First-principles data

C16H13BrN2O3 [Cc] by r2SCAN+rVV10 shifted to the HSE06 gap → refractive index at 589 nm (nearly perpendicular to the ab plane) 1.94, refractive index at 589 nm (along b) 2.12, refractive index at 589 nm (at 4° from a) 2.14
SrYAuSe3 [Pnma], V_Se, Wyckoff 4c, x = 0.24, y = 0.25, z = 0.34, in the chemical potential limit that most favors the defect by r2SCAN+rVV10 with HSE06 band edges (remark: further charges may be stable) → formation energy with Fermi level at valence band top (charge +2) 1.75 eV, formation energy with Fermi level at valence band top (charge 0) 1.32 eV, formation energy with Fermi level at valence band top (charge -1) 3.05 eV, formation energy with Fermi level at valence band top (charge -2) 4.67 eV
CaPtGaSn [C2/m] by r²SCAN → unscreened plasma energy of free electrons 4.53 eV, least unscreened plasma energy over polarisations 3.98 eV, lowest plasmon 13.51 eV, sunlight absorbed by an opaque piece 43 %, daylight through a 10 nm film 27 %, width of hyperbolic range 0.00 eV
SnCd2Te3 [Pmn21] by SCAN+rVV10 → theoretical band gap 1.36 eV
BaSr3Zn3 [R-3m] by r²SCAN → plasma frequency 1.83 eV, rms Fermi velocity 2.52 ×10⁵ m/s, resistivity times mean free path 40.8 ×10⁻¹⁶ Ω m², lowest plasma frequency 1.76 eV, highest plasma frequency 1.87 eV, resistivity times mean free path along best axis 39.1 ×10⁻¹⁶ Ω m²
MnGeOSe [P4/nmm] by r2SCAN+rVV10 shifted to the HSE06 gap → refractive index at 589 nm (across c) 3.34, refractive index at 589 nm (along c) 3.33
PtGa2Al8 [C2/m] by r²SCAN → interband ε2 (0.5 eV) 119, interband ε2 (0.75 eV) 79, interband ε2 (1 eV) 75, interband ε2 (1.25 eV) 61, interband ε2 (1.5 eV) 51, interband ε2 (2 eV) 40
Ru5Si3(100)/AlF3(0001) stack by r2SCAN+rVV10 with HSE06 band edges (remark: this method failed a lab check: a barrier's change between two metals on one substrate) → electron barrier 4.14 eV, hole barrier 6.61 eV
Tb2BiO2 [I4/mmm] by r²SCAN → interband ε2 (3 eV) 1.4, interband ε2 (5 eV) 8.8
TlRbK2Cl4 [P2/m] by PET-MAD-S 1.6 (machine-learned potential) → lowest optical phonon at the zone centre (negative if imaginary) 35.11 cm⁻¹
Li2ZnSnSe4 [Pc], 119Sn Mössbauer spectrum by r²SCAN → isomer shift against CaSnO3 or SnO2 (Sn) 1.54 mm/s, quadrupole splitting (Sn) -0.08 mm/s, field gradient Vzz (Sn) 0.87 ×10²¹ V/m², field gradient's asymmetry (Sn) 0.66
magnesium dimolybdate [P2_1] by r²SCAN → density 3.17 g/cm³, energy above competing phases 41 meV/atom, cohesive energy 5.57 eV/atom
Zn2CuAl [Cmmm] by r2SCAN+SOC → density of states within about 0.2 eV of the Fermi level 0.265 states/eV per atom, mean Fermi velocity 10.69 10⁵ m/s
ZnPdSeO6 [P-31c] by r2SCAN+rVV10 → net magnetic moment 0.00 μB/atom
Na4NiIn3O8 [R-3m] by HSE → sizes of the largest moments within atomic spheres (Ni) 1.35 μB
Li4Al20O31 [R3] by r²SCAN → volume 9.0 Å³/atom
ordered W0.75Mo0.25Te0.5Se1.5 [P-6m2], n-type conduction by r2SCAN with spin–orbit coupling (remark: The undoped crystal's own electrons and holes change the coefficient by 10 μV/K or more up to 10¹⁹ per cm³ at 900 K, and the second set's often at heavier doping and lower temperature too. Those values hang on the gap, and on giving electrons and holes the same relaxation time. r2SCAN usually makes a gap too narrow. HSE06 gives these bands a gap of 1.08 eV) → Seebeck coefficient at 900 K (doping 1e+18 per cm³) -348 μV/K, Seebeck coefficient at 900 K (doping 1e+19 per cm³) -494 μV/K, Seebeck coefficient at 900 K (doping 1e+20 per cm³) -331 μV/K, Seebeck coefficient at 900 K (doping 1e+21 per cm³) -144 μV/K
PdPaI6 [C2/m] by r2SCAN+rVV10 → mean electron effective mass 0.78 m_e
RhPt4Al5 [P4/m] by HSE12s+SOC → theoretical band gap 0.00 eV
CaFeSn(PO4)3 [R3c] by r2SCAN+U → energy above hull 0.0 meV/atom, density 3.50 g/cm³, formation energy with spin-orbit coupling -2.503 eV/atom
Ca5As8 [C2/m] by diffusion Monte Carlo on cohesion (with LDA's fixed nodes, against r2SCAN) → correction by diffusion Monte Carlo to the cohesive energy -0.13 eV per atom
aluminum sulfide [I4_1/amd], V_Al, Wyckoff position 8e at (0, 0.25, 0.2) by r2SCAN with HSE06 band edges (remark: further charges may be stable) → emission width at 300 K (electron capture at charge -2) 0.54 eV
Ti5MoPt4 [P4/mmm] by r²SCAN → mean Bader basin volume (Ti) 9.8 Å³, mean Bader basin volume (Mo) 20.5 Å³, mean Bader basin volume (Pt) 21.9 Å³
C4H12N14O2 [P21/c] by r2SCAN+rVV10 → mean Bader charge (C) 1.44 e, mean Bader charge (H) 0.49 e, mean Bader charge (O) -0.65 e, mean Bader charge (N) -0.74 e